First-principles data

[G₀W₀@r²SCAN] LiAlO2 (space group Fd-3m): computed smallest direct gap from G0W0 with spin-orbit coupling = 10.00 eV, computed G0W0+SOC direct–fundamental gap difference = 0.02 eV
[G₀W₀@r²SCAN (with r²SCAN's spin-orbit coupling added)] ZnBeS2 (space group I-42d): computed smallest direct gap from G0W0 with spin-orbit coupling = 4.71 eV, computed G0W0+SOC direct–fundamental gap difference = 0.00 eV